First-principles data

[r²SCAN] beta-calcium tetraborate: unit-cell volume = 193.7 Å³, number of formula units Z = 2
[r²SCAN+rVV10] LiTcO4·3H2O in P63mc: unit-cell volume = 277.8 Å³, number of atoms in the cell = 30
[r²SCAN] CsInSn2Te6 in No. 1: unit-cell volume = 413.0 Å³, number of formula units Z = 1, volume per atom = 41.30 Å³
[r²SCAN] K3RhV2O8 in No. 164: unit-cell volume = 202.4 Å³, number of formula units Z = 1
[r²SCAN] Ba6Ca2RuIr3O18 in No. 8: unit-cell volume (Z = 2) = 881.4 Å³
[r²SCAN] barium acetylide in No. 123: unit-cell volume = 60.72 Å³, number of atoms in the cell = 3
[PBE] BaCaCu2Se4 in No. 123: unit-cell volume = 206.5 Å³, number of formula units Z = 1
[r²SCAN+rVV10] K2Ge3Te5 in No. 12: unit-cell volume (20 atoms) = 664.6 Å³
[PBEsol] columbite-type stannic oxide: unit-cell volume = 143.6 Å³, number of formula units Z = 4
[r²SCAN] Na4Pm3YS8 in No. 166: unit-cell volume (hexagonal axes, 48 atoms) = 1139 Å³
[r²SCAN+U] Ba2Ni3F15 in P1: unit-cell volume (20 atoms) = 262.2 Å³, volume per atom = 13.11 Å³
[MEAM (force field)] Ti2Pt3 in No. 63: unit-cell volume (Z = 4) = 311.8 Å³
[PET-OMat-S (machine-learned potential)] Pd3Sn in R-3m: unit-cell volume (hexagonal axes, 12 atoms) = 197.7 Å³
[GFN1-xTB (tight binding)] BeAg2I3Br in Cm: unit-cell volume = 479.6 Å³, number of formula units Z = 2, volume per atom = 34.26 Å³
[r²SCAN] UBiTe in No. 129: unit-cell volume = 186.9 Å³, number of formula units Z = 2, volume per atom = 31.15 Å³
[PBE+D3(BJ)] MoWP2Br2 in No. 187: unit-cell volume = 107.7 Å³, number of atoms in the cell = 6, volume per atom = 17.95 Å³